Simulation summary

Calculations on Ta substituting for Nb in Nb2Cr3Fe (R-3m) (1 in 8) with r2SCAN yield a lattice parameter a of 4.806 Å, a c of 12.35 Å, an average distance from the dopant site to its 16 nearest neighbors of 2.893 Å and a ΔV/V (per-atom volumes) of -0.117 %.
With r2SCAN, we obtain for Pr2Co2SiC (Immm) a compression modulus of 104 GPa.